Calculated properties

Formula, Symmetry, Case, Method, Remark, Result
ZnAs₂(010)/MgO₂H₂(0001) heterojunction, -, -, r²SCAN+rVV10 with HSE06 band edges, -, band offset VBM(film) − VBM(substrate) 0.410 eV; band offset CBM(film) − CBM(substrate) -5.25 eV
Nb3Ru, Fm-3m, -, PBEsol, -, minimum optical phonon frequency ω_min at the Γ point (imaginary modes negative) 197.0 cm⁻¹
CsF₂, I4/mmm, -, PET-OMAD-S (machine-learned potential), -, minimum optical phonon frequency ω_min at the Γ point (imaginary modes negative) 115.9 cm⁻¹
Cu₂S₄SnZn, I4̄, +1% uniaxial strain along [001], HSE06, -, calculated band-gap energy 1.44 eV
FeIn2AlO6, R3, -, r²SCAN+U, -, elastic constant C11 360 GPa; elastic constant C12 164 GPa; elastic constant C13 109 GPa; elastic constant C33 255 GPa; elastic constant C44 83.4 GPa; elastic constant C14 14.6 GPa
Mg6PdAg5, P2/m, -, r²SCAN, -, unscreened intraband plasma energy 8.01 eV; smallest principal Drude plasma energy ħω_p 7.89 eV; lowest-energy plasmon 8.09 eV; plasmonic figure of merit −ε′/ε″ at 633 nm 1.0; opaque-surface solar absorptance α_sol 18 %; visible light transmittance of a 10 nm film 28 %
Ni₃Ta₄Te₁₆, C2/m, -, r²SCAN+rVV10, -, 3d orbital population per Ni atom (occupied states) 8.9; DOS-weighted average of E − E_F over occupied Ni 3d states -2.09 eV; 5d orbital population per Ta atom (occupied states) 4.1; DOS-weighted average of E − E_F over occupied Ta 5d states -2.86 eV; 5s orbital population per Te atom (occupied states) 1.9; DOS-weighted average of E − E_F over occupied Te 5s states -11.44 eV
Y2Co3Al9, Cmcm, "(110) surface, no spin", r²SCAN, -, E_surf 1.68 J m-2
Cl₈Li₂PbTc, P1̄, -, r²SCAN+rVV10, -, electric field gradient V_zz at Li 0.085 ×10²¹ V/m²; η of the EFG at Li 0.77; magnitude of the Li quadrupole coupling constant 0.082 MHz; highest ν_NQR(Li) 0.045 MHz; electric field gradient V_zz at Pb 24.4 ×10²¹ V/m²; η of the EFG at Pb 0.71
NaNbSe₂, P6₃/mmc, -, "strained cells' levels (r²SCAN, without spin-orbit coupling)", -, hole deformation potential 2.2 eV
Mg₂Sc₂Ti, I4/mmm, -, "Meep, on r²SCAN", -, contrast of the reticle's dense line/space pattern 93.6 %; two-pitch best-focus delta of the mask 18.0 nm
NiGa2S4, C2, at 300 K, r²SCAN, -, frequency at which the normalised accumulated lattice thermal conductivity for 100 nm crystallites reaches 50% 68 cm⁻¹; frequency at which the normalised accumulated lattice thermal conductivity for 100 nm crystallites reaches 90% 133 cm⁻¹
F₃Mo, Pm3̄m, (310) surface plane, r²SCAN+U+rVV10, the crystal distorts in a learned potential, surface electron affinity χ from a semilocal functional 3.61 eV; surface semilocal ionization energy 7.77 eV
amorphous Al₀.₈Ca₀.₂O₁.₀₂N₀.₂₅ gate dielectric on GaN, -, -, r²SCAN, a learned potential made the glass, insulator density 2.82 g/cc; insulator ε_∞ 2.98
Ga₁₀O₂₀PdSr₃, C2/m, -, r²SCAN, -, Fröhlich coupling constant α for holes 10.2; averaged LO-phonon energy E_LO 43 meV
Cr₂V₅W₂, P1̄, -, r²SCAN, -, elastic constant C44 78.1 GPa; elastic constant C55 83.2 GPa; elastic constant C66 91.2 GPa; elastic constant C14 2.6 GPa; elastic constant C15 -2.1 GPa; elastic constant C16 4.5 GPa
RhZn₅, Immm, -, r²SCAN, -, 4d orbital population per Rh atom (occupied states) 8.8; DOS-weighted average of E − E_F over occupied Rh 4d states -2.57 eV; 3d orbital population per Zn atom (occupied states) 10; DOS-weighted average of E − E_F over occupied Zn 3d states -7.88 eV
2H-AlP, -, holes, HSE06 + spin-orbit coupling, -, peak τ-scaled power factor σS²/τ at 300 K 8.7 ×10¹⁰ W/(m K² s); peak τ-scaled power factor σS²/τ at 600 K 29 ×10¹⁰ W/(m K² s); peak τ-scaled power factor σS²/τ at 900 K 56 ×10¹⁰ W/(m K² s)
O₆TaVZr, P4₂nm, at 600 K, r²SCAN+U, -, 100 × F_cubic/F_harmonic at classical thermal displacements 21; % of heat-carrying phonon scattering from 4ph processes 13; percentage contribution of tunneling to thermal conductivity 24
Y2Zn3Sn3, Pmmm, -, r²SCAN, -, rigidity modulus 31.8 GPa; modulus of elasticity in tension 82.3 GPa; Poisson ratio 0.30; density ρ 6.95 g/cc; bulk modulus B 66.7 GPa; elastic anisotropy index Aᵁ 0.17
AlO₄V₂, I4₁md, -, HSE06, -, mean AM spin splitting at the HSE06 level 0.114 eV
In₇Te, Fm3̄m, -, r²SCAN, -, nearest-neighbour In–In distance 3.41 angstrom; NN In–Te separation 3.41 angstrom
BiCsHIn, P3m1, -2% biaxial strain in the (0001) plane, BLYP, -, strain-induced change in total energy 4.184 meV/atom; mean biaxial stress (tension positive) -0.901 GPa
Ag₃As₂InO₈, C2/m, -, r²SCAN, has imaginary modes, most negative phonon frequency -55 cm⁻¹; maximum phonon wavenumber 874 cm⁻¹; highest LO phonon frequency at Γ 874 cm⁻¹